Calculated properties

formula, space group, functional, lightness (L*), a*, CIELAB b*, chroma C*
rhombohedral Mg₃Ni₇B₂, "R3̄m, #166", DFT-r2SCAN, 82, -1, 10, 10
monoclinic Y₂Au₃Si₂, "C2/m, #12", DFT-r2SCAN, 77, 1, 0.00, 1
tetragonal ZrMnFeP₂, "I4̄m2, #119", DFT-r2SCAN, 71, 2, 1, 2
orthorhombic ScPdAl, "Pnma, #62", DFT-r2SCAN, 80, -1, 6, 7